Computed values

Task: estimate the r2SCAN result for monoclinic Sr<sub>2</sub>LaTaO<sub>6</sub> [P2<sub>1</sub>/c, #14].
Answer: elastic constant (C46) 9.3 GPa